| Compound | Symmetry | Functional | Formation energy [eV per atom] |
|---|---|---|---|
| Mn2BaP2 | I4/mmm, tetragonal | PBE0 | -1.0 |